Simulation summary

Compound & Space group & Case & Theory & Result \\
\hline
NdCr2Ge2N & P4/mmm & - & a learned potential, on slabs that it relaxed and DFT didn't & mean surface energy of the equilibrium shape, from slabs that a learned potential relaxed and DFT didn't 1.56 J/m²; share of the equilibrium shape on its main form of face, from slabs that a learned potential relaxed and DFT didn't 29 %; flatness of the equilibrium shape, from slabs that a learned potential relaxed and DFT didn't 1.223; elongation of the equilibrium shape, from slabs that a learned potential relaxed and DFT didn't 1; sphericity of the equilibrium shape, from slabs that a learned potential relaxed and DFT didn't 0.96 \\
VCoB & Pnma & face: (1 1 2) & a learned potential, on slabs that it relaxed and DFT didn't & mean surface energy of the equilibrium shape, from slabs that a learned potential relaxed and DFT didn't 3.44 J/m²; share of the equilibrium shape on its main form of face, from slabs that a learned potential relaxed and DFT didn't 28 %; flatness of the equilibrium shape, from slabs that a learned potential relaxed and DFT didn't 1.03; elongation of the equilibrium shape, from slabs that a learned potential relaxed and DFT didn't 1.01; sphericity of the equilibrium shape, from slabs that a learned potential relaxed and DFT didn't 0.96; share of the equilibrium shape on {112}, from slabs that a learned potential relaxed and DFT didn't 28 % \\